Calculated properties

Crystal  Functional  Remark  Result
cubic NaCl(100)/cubic AgCl(100) junction  r2SCAN+rVV10  -  interface separation energy 0.631 J/m²; minimum atom–atom distance between film and substrate 2.77 Å; interface dipole (ID) -0.618 eV
F-43m CdS(110) on Pm-3m BaSnO3(110), fit 3  r2SCAN+rVV10  -  interface separation energy 0.694 J/m²; minimum atom–atom distance between film and substrate 1.64 Å; interface dipole (ID) 0.322 eV
Fm-3m Na2O(110) on P-43m Cu3VSe4(110)  r2SCAN+rVV10  -  interface separation energy 1.13 J/m²; minimum atom–atom distance between film and substrate 1.82 Å; interface dipole (ID) -1.07 eV
I4/mmm TiAl3(001) on Fm-3m CaF2(111), fit 2  r2SCAN+rVV10  this method failed a lab check: work of separation  interface separation energy 0.599 J/m²
orthorhombic W$_2$C(010)/cubic LaRu$_2$(111) junction  r2SCAN+rVV10  -  interface separation energy 4.30 J/m²; minimum atom–atom distance between film and substrate 2.02 Å; work function difference (film minus the substrate) 1.59 eV
SrMoO$_3$(110) covered by CuPd(110)  r2SCAN+rVV10  -  work of interfacial separation per unit area 1.76 J/m²; metal–substrate work of adhesion W$_a$ (not exceeding 2σ_metal) 1.76 J/m²; contact angle 96 degrees; interfacial distance 1.93 Å
orthorhombic LaGaO$_3$(001)/tetragonal CuGaS$_2$(110) junction  r2SCAN+rVV10  -  interface separation energy 1.16 J/m²; minimum atom–atom distance between film and substrate 1.90 Å; interface dipole (ID) -0.901 eV
L12 CuAu$_3$(111)/hexagonal Pt$_2$B(0001) junction  r2SCAN+rVV10  -  interface separation energy 3.48 J/m²; minimum atom–atom distance between film and substrate 2.77 Å; work function difference (film minus the substrate) -0.42 eV
tetragonal zirconia-structured HfO$_2$(101) covered by Bi(0001)  r2SCAN+rVV10  this method failed a lab check: a work of adhesion's change between two substrates  work of interfacial separation per unit area 0.34 J/m²; metal–substrate work of adhesion W$_a$ (not exceeding 2σ_metal) 0.34 J/m²; contact angle 84 degrees
cubic BaSnO$_3$(100)/cubic CaO(100) junction  r2SCAN+rVV10  -  interface separation energy 1.45 J/m²; minimum atom–atom distance between film and substrate 2.09 Å; interface dipole (ID) 1.24 eV
Ti-ended PbTiO$_3$(100) covered by Nb(110)  r2SCAN+rVV10  this method failed its lab check  work of interfacial separation per unit area 2.35 J/m²; metal–substrate work of adhesion W$_a$ (not exceeding 2σ_metal) 2.35 J/m²; contact angle 93 degrees
cubic BaNbO$_3$(100)/tetragonal Si$_3$Ge(210) [diamond structure (310)] junction  r2SCAN+rVV10  this method failed a lab check: work of separation  interface separation energy 1.47 J/m²